Computed values

formula, theory, result
P-62m Pt2Ge(10-10) on C2/c MgGeO3(110), r2SCAN+rVV10, shortest film–substrate distance 1.92 Å; dipole-induced potential shift at the interface 0.58 eV
film of cubic YH2(110) on orthorhombic SnWO4(010), r2SCAN+rVV10, shortest film–substrate distance 2.01 Å; dipole-induced potential shift at the interface -2.02 eV
P6/mmm ThNi2(10-11) on Pmn21 Cu2CdSiSe4(010), r2SCAN+rVV10, shortest film–substrate distance 2.33 Å; dipole-induced potential shift at the interface -0.99 eV
film of chalcopyrite MgGeP2(001) on cubic CdS(100), r2SCAN+rVV10, shortest film–substrate distance 2.35 Å